Calculated properties

Task: estimate the PBEsol result for Be2 Pt2 Si1 [P-3m1].
Answer: net magnetization 0.00 Bohr magnetons per atom

Q: What does r²SCAN give for AlB2-type TiB2 [P6/mmm] (-1% biaxial strain in the (0001) plane)?
A: The average DOS within approximately ±0.2 eV of the Fermi level is 0.126 states/eV per atom, the direction-averaged ωp is 3.880 eV, the in-plane Drude plasma frequency is 3.945 eV, the ωp ∥ c is 3.747 eV, the ⟨ρλ⟩ (orientational average) is 22.04 10⁻¹⁶ Ω m² and the ab-plane ρ × λ is 20.71 10⁻¹⁶ Ω m².

Task: estimate the vdW-DF result for RuC2 [Pmmn] (on the lattice of RuB2).
Answer: calculated band gap 0.00 eV

Task: estimate the r2SCAN+rVV10 result for P1 Po1 Th2 [R-3m].
Answer: E_f -1.36 eV per atom

Task: estimate the PBEsol result for Hf2Si [I4/mcm].
Answer: dimensionless electron–phonon coupling λel-ph 0.248 and electronic mean free path at T = 300 K 9.328 nm

Task: estimate the r²SCAN result for B6 Ni7 Re6 [R-3m].
Answer: D_calc 12.43 g/cm^3, energy relative to competing phases 292 meV atom⁻¹ and cohesive energy (E_coh) 6.04 eV per atom

Q: What does HSE06@PBE give for B2 In1 N3 [P3m1]?
A: The calculated minimum direct band gap is 1.641 eV.

Task: estimate the HSE06 result for Fe2O3 [C2/c].
Answer: net magnetization 0.50 Bohr magnetons per atom
As measured, Fe2O3 (γ, spinel, Fd-3m) has a saturation moment per atom of 0.46 μB.

Task: estimate the PBEsol result for W2CSi [Pmm2] (remark: without LO-TO splitting).
Answer: highest optical phonon frequency at Γ 651 cm^-1

Task: estimate the r²SCAN result for La2 Rh1 Sn4 [Amm2].
Answer: minimum eigenvalue of the electron-phonon resistivity tensor ρe-ph at 300 K 56.39 μΩ·cm, resistivity anisotropy ρ_max/ρ_min 3.11, r2SCAN electron-phonon resistivity at 77 K in the Ziman approximation 18.01 μΩ·cm, temperature coefficient of the phonon-limited resistivity at 300 K in r2SCAN 0.342 % per K, r2SCAN Drude scattering time τ at 300 K 5.3 fs and Drude plasma frequency calculated with r2SCAN 3.36 eV

Q: What does PET-OMAD-S (machine-learned potential) give for Hf1 Se2 [P21/c]?
A: The bulk modulus B0 is 59 GPa.

Q: What does LDA give for Al2 As1 P1 [P3m1]?
A: The atomic volume is 21.2 Å3/atom.

Q: What does r2SCAN+rVV10 give for LiAu2P [I41/amd]?
A: The frequency of the lowest Γ-point optical mode is 12 cm^-1 and the highest phonon frequency at Γ with the non-analytical term correction is 458 cm^-1.

Task: estimate the PBE result for Si1 Ta2 [P-3m1].
Answer: average DOS within approximately ±0.2 eV of the Fermi level 0.411 states/eV per atom and average band velocity magnitude at EF 4.598 10⁵ m/s

Task: estimate the r²SCAN result for Be5 Mn4 Ni3 [P-6m2].
Answer: maximum on-site magnetic moment 3.62 Bohr magnetons, magnetisation μ0M 0.00 T, magnitude of the spin polarization at the Fermi level 0.0 % and energy gain of the FM state over the most stable alternative spin configuration -93 meV per magnetic atom

Q: What does r2SCANh give for Ga1 O4 Ta1 [I41md]?
A: The net magnetization is 0.00 Bohr magnetons per atom.

Q: What does HSE06 give for Ga3SbSe2Br2 [Imm2]?
A: The calculated minimum direct energy gap is 1.71 eV and the D_calc is 4.05 g/cm^3.

Q: What does r²SCAN give for Pd1 Sr2 Tl1 [Amm2]?
A: The E_f is -0.51 eV per atom.

Q: What does r2SCAN+U give for F6 Fe1 Mg1 Mn1 [P-421m]?
A: The E_f is -3.11 eV per atom.

Q: What does PBE give for N2 Sc1 Y1 [R3m]?
A: The atomic volume is 16.4 Å3/atom.

Q: What does r²SCAN give for Ge4 Rh4 Sc3 [Immm]?
A: The atomic volume is 16.4 Å3/atom.

Task: estimate the PBE result for an As4 Ga5 Sb1(11-20) slab [R3m] (4.1-Å-thick slab).
Answer: surface electron affinity χ 3.79 eV

Q: What does r2SCAN+U give for Co1 O6 Sr1 Te2 [P21/c]?
A: The D_calc is 5.62 g/cm^3.

Q: What does r²SCAN give for rocksalt ZrC [Fm-3m] (under an applied pressure of 2 GPa) (remark: without LO-TO splitting)?
A: The highest optical phonon frequency at Γ is 413 cm^-1.
Experiment gives ZrC (Fm-3m) at ambient pressure a zone-centre TO phonon of 13 THz, or 434 cm⁻¹ (zone-centre optical mode, TO and LO not distinguished).

Task: estimate the PBE+D3(BJ) result for a freestanding sheet of S4 Sn1 V1 [C2/m] (2 monolayers).
Answer: cleavage energy Ecl 0.40 J m⁻²

Q: What does r²SCAN give for MgNiZnAl [F-43m]?
A: The D_calc is 5.24 g/cm^3, the cohesive energy (E_coh) is 3.06 eV per atom and the density of states at the Fermi energy is 0.292 per eV per atom.

Task: estimate the PBE result for P2 Te2 U3 [I213].
Answer: D_calc 10.18 g/cm^3, energy relative to competing phases 160 meV atom⁻¹, cohesive energy (E_coh) 5.07 eV per atom and density of states at the Fermi energy 1.57 per eV per atom

Task: estimate the PBEsol result for As1 In1 O4 [P3121].
Answer: net magnetization 0.00 Bohr magnetons per atom

Task: estimate the r²SCAN result for Ca1 Ge1 Mg1 [P4/nmm].
Answer: atomic volume 23.6 Å3/atom

Q: What does an independent-particle absorption spectrum (r2SCAN+D4, shifted to HSE06's gap) give for I1 Te1 Y1 [C2/m] (gap: HSE06, wavelength: 589, thickness: 500)?
A: The calculated blueshift of the optical absorption onset from the electronic band gap is 0.44 eV, the polarization-dependent absorption edge shift is 0.40 eV, the α at λ = 589 nm is 0.52 per μm and the maximum theoretical power conversion efficiency (PCE) of a solar absorber layer 500 nm thick is 15.9 %.

Q: What does r²SCAN give for Cu1 Li2 Sn1 [F-43m]?
A: The shear elastic modulus is 37 GPa and the Young's modulus of elasticity is 91 GPa.

Q: What does r2SCAN+rVV10 give for Hg3 Se4 Tl2 [Pnna]?
A: The D_calc is 8.57 g/cm^3, the energy relative to competing phases is 24 meV atom⁻¹ and the cohesive energy (E_coh) is 2.28 eV per atom.